With DFT-HSE06, we obtain for PbGa2O5 [Cmcm] a volume of the conventional unit cell (Z = 4) of 397.1 Å³ and a volume per atom of 12.41 Å³.
With DFT-PBEsol, we obtain for HfZrO4 [I41/a] a volume of the conventional unit cell (24 atoms) of 262.7 Å³.